In$_2$Ru (P4/mmm, no. 123)
functional: r²SCAN
volume of the unit cell: 63.43 Å³
number of atoms in the cell: 3

Hf2NiSi2 (C2/m)
functional: r²SCAN
volume of the unit cell: 309.2 Å³
number of formula units Z: 4

BaCoLa$_2$ (R$\bar{3}$m, no. 166)
functional: TM
volume of the unit cell (hexagonal axes, 12 atoms): 430.8 Å³
volume per atom: 35.90 Å³

HfO$_6$Pb$_2$Sn (Fm$\bar{3}$m, no. 225)
functional: GGA-PBE
volume of the unit cell (40 atoms): 565.7 Å³

α-Cr$_2$Zr
functional: r²SCAN
volume of the unit cell: 356.8 Å³
number of atoms in the cell: 24

B$_{12}$H$_{12}$Mg (Cc, no. 9)
functional: r2SCAN+rVV10
volume of the unit cell (Z = 4): 838.0 Å³

AuRb (Pm$\bar{3}$m, no. 221)
functional: PBE+D3(BJ)
volume of the unit cell: 67.31 Å³
number of formula units Z: 1

GeSc$_2$Se$_2$Te$_2$ (Pmm2, no. 25)
functional: GGA-PBE
volume of the unit cell: 376.1 Å³
number of formula units Z: 2